First-principles data

With DFT-r2SCAN, we obtain for Li4ZnF7 [Cm] a nearest-neighbour bond length d(Li–F) of 1.80 angstrom and a nearest-neighbour bond length d(Zn–F) of 1.86 angstrom.
Calculations on SrRu2O6 [P63/mcm, hexagonal] (temperature: 600 K) with DFT-r2SCAN yield a wavenumber below which vibrational modes carry 50% of the heat current of 67 cm-1 and a wavenumber below which vibrational modes carry 90% of the heat current of 258 cm-1.